Simulation summary

HfZr<sub>4</sub>N (C2/c, #15); r2SCAN; bulk modulus 121 GPa
Ca2MgZn3 (R-3m); PBEsol; bulk modulus 46 GPa
Li<sub>3</sub>Zn<sub>2</sub>SbO<sub>6</sub> (C2/m, #12); r2SCAN; bulk modulus 115 GPa
Hf3ZrIn2C2 (P3m1); r2SCAN; bulk modulus 136 GPa
Mg<sub>2</sub>CrWO<sub>6</sub> (P2<sub>1</sub>/c, #14); r2SCAN+U; bulk modulus 197 GPa
AgBi2IrO8 (Cmmm); r2SCAN; bulk modulus 132 GPa
Y<sub>2</sub>InSbO<sub>7</sub> (Imma, #74); r2SCAN; bulk modulus 178 GPa
TiPd<sub>5</sub>Sn (P4/mmm, #123); r2SCAN; bulk modulus 159 GPa
ordered BaS<sub>0.25</sub>Se<sub>0.75</sub> (P4/mmm, #123); r2SCAN; bulk modulus 40 GPa
tricopper silicide (Pmmn, #59); r2SCAN; bulk modulus 164 GPa
Ti2NbSi (P42/n); r2SCAN; bulk modulus 145 GPa
CuRuO(AsO<sub>4</sub>) (P-1, #2); r2SCAN; bulk modulus 137 GPa
Cu<sub>3</sub>AgHf<sub>2</sub>S<sub>4</sub>Se<sub>2</sub> (P1, #1); PET-OMat-S (machine-learned potential); bulk modulus 60 GPa
AuAlS<sub>2</sub> (R-3m, #166); PET-OMAD-S (machine-learned potential); bulk modulus 85 GPa
Hf<sub>4</sub>ZnN<sub>2</sub> (Cmcm, #63); r2SCAN; bulk modulus 192 GPa
CeFe₂Si₂ (I4/mmm, #139); r2SCAN; bulk modulus 116 GPa